formula & symmetry & functional & result \\
\hline
Cu$_5$Si & P$\bar{6}$2m & MACE-MPA-0 (machine-learned potential) & cell volume (6 atoms) 71.53 Å³ \\
NaGaO$_2$ & Pna2$_1$ & r2SCAN & unit cell volume 209.5 Å³; number of atoms in the cell 16 \\
HfAuAl & P63/mmc & PET-OMat-S (machine-learned potential) & cell volume V 108.5 Å³; number of formula units Z 2 \\
LaSi$_2$ & I4/mmm & LDA & conventional cell volume 144.0 Å³; number of formula units Z 2; volume per atom 24.00 Å³ \\
RhNiAl$_2$ & P4/mmm & PET-OMat-S (machine-learned potential) & unit cell volume (4 atoms) 51.26 Å³ \\
Ru$_3$Rh & P6$_3$/mmc & PBEsol & cell volume (24 atoms) 321.4 Å³; volume per atom 13.39 Å³ \\
TaC & P$\bar{6}$2m & HSE12 & unit cell volume 71.95 Å³; number of formula units Z 3; volume per atom 11.99 Å³ \\
GaAlTeS$_2$ & Cmc2$_1$ & HSE06+D3(BJ) & cell volume V 433.7 Å³; number of formula units Z 4 \\
Nb6IrSb & Pm-3 & r2SCAN & volume of the unit cell (Z = 1) 141.9 Å³; volume per atom 17.74 Å³ \\
Co$_4$GeSi$_3$ & R3 & PBE & cell volume V (hexagonal axes) 270.1 Å³; number of formula units Z 3; volume per atom 11.26 Å³ \\
ZrP$_2$ & I4/mcm & r2SCAN & unit cell volume (12 atoms) 210.0 Å³ \\
CuIn$_5$Al$_4$F$_{30}$ & P$\bar{1}$ & r2SCAN+rVV10 & conventional cell volume 478.4 Å³; number of formula units Z 1; volume per atom 11.96 Å³ \\